Simulation summary

Sc2Cr4In3C3 (C2/c) by DFT-r2SCAN -> resistivity × MFP, worst axis 104 ×10⁻¹⁶ Ω m²
trigonal Sc3HfAl8 (P3m1) by DFT-r2SCAN -> shortest Al–Al distance 2.58 Å, minimum hafnium–aluminum bond distance d_min 3.08 Å, minimum scandium–aluminum bond distance d_min 3.09 Å
monoclinic Ca2Cu2Zn (C2/c) by DFT-r2SCAN -> absorption cross section per unit volume of a small sphere in water from 400 to 700 nm 34 μm²/μm³, absorption cross section per unit volume of a small sphere in water from 700 to 1350 nm 3.8 μm²/μm³
Pm-3m SmRh(111) on Pnma BaCu2Se2(001) by r2SCAN+rVV10 -> shortest interatomic distance across the interface 2.51 Å, interface dipole potential step ΔV -1.68 eV
BaSnP2Se8 (P-3), at 300 K by r2SCAN+rVV10 -> phonon thermal conductivity 0.49 W/m·K, lattice contribution to thermal conductivity in the isotopically pure limit 0.49 W/m·K, lattice thermal conductivity of a polycrystal with 100 nm grains 0.46 W/m·K, lattice thermal diffusivity 0.34 mm²/s, constant-volume volumetric heat capacity ρc_v 1.47 MJ/(m³ K), anharmonic phonon linewidth as a percentage of phonon frequency (weighted by heat capacity) 6.0
monoclinic Pd2Pt8Sb (C2/m) by DFT-r2SCAN -> palladium electric field gradient (Vzz) 1.80 ×10²¹ V/m², (Vxx − Vyy)/Vzz at the Pd site 0.27, absolute value of eQV_zz/h at the palladium nucleus 28.7 MHz, highest zero-field quadrupole resonance frequency of the Pd nuclei 8.47 MHz, antimony electric field gradient (Vzz) 3.53 ×10²¹ V/m², (Vxx − Vyy)/Vzz at the Sb site 0.81
tetragonal La5Cu (P4/mmm) by DFT-r2SCAN -> intraband plasma frequency 3.05 eV, rms Fermi velocity ⟨v_F²⟩^(1/2) 3.05 ×10⁵ m/s, ρλ 17.4 ×10⁻¹⁶ Ω m², ωp,min 1.99 eV, highest plasma frequency ωp in any direction 3.45 eV, resistivity–mean free path product along the best axis 13.7 ×10⁻¹⁶ Ω m²
monoclinic C32H24N2O2 (C2) by r2SCAN+rVV10 -> conduction-band effective mass along b 3.4 m0, me* (11° from c*) 12 m0
Pb6S3SeTe2 (C2/m), +1.8% shear strain between [010] and [100] by DFT-PBEsol -> strain energy Es 1.563 meV per atom, shear stress σs 0.974 GPa
Y5Zr3N8 (R-3m) by DFT-r2SCAN -> phonon-limited resistivity at 300 K along the most conductive direction (r2SCAN, with any spin-orbit correction) 14.77 μΩ-cm
monoclinic Lu2WO6 (P2/c) by DFT-r2SCAN -> stiffness matrix element C44 89.4 GPa, stiffness matrix element C55 97.0 GPa, stiffness matrix element C66 65.2 GPa, stiffness matrix element C15 -6.2 GPa, stiffness matrix element C25 -10.8 GPa, stiffness matrix element C35 -28.7 GPa
tetragonal Y2GeWO8 (I-4) by DFT-r2SCAN -> occupation n_5d per W atom 3.1, occupied W 5d band center relative to the valence band maximum -4.74 eV, occupation n_2p per O atom 4.9, occupied O 2p band center relative to the valence band maximum -2.38 eV
monoclinic Fe2Ni3Ir2 (C2/m) by DFT-r2SCAN -> intraband plasma frequency 3.60 eV, rms Fermi velocity ⟨v_F²⟩^(1/2) 2.64 ×10⁵ m/s, ρλ 11.9 ×10⁻¹⁶ Ω m², ωp,min 3.25 eV, highest plasma frequency ωp in any direction 3.98 eV, resistivity–mean free path product along the best axis 9.86 ×10⁻¹⁶ Ω m²
LuY3O6 (C2), Mg on Y's site, site 4c at 0.0 0.28 0.25 by r2SCAN with HSE06 band edges -> emission bandwidth at 300 K for electron capture by a center of charge 0 0.62 eV
orthorhombic YCoB2 (Pnma), evaluated at temperature T = 600 K by DFT-r2SCAN -> median phonon MFP for thermal transport 40 nm, median speed of heat-carrying phonons 3.8 km s⁻¹, median heat-carrier lifetime 11 ps
orthorhombic La2NiS4 (Fmmm) by DFT-PBEsol -> total magnetic moment per atom 0.00 Bohr magnetons per atom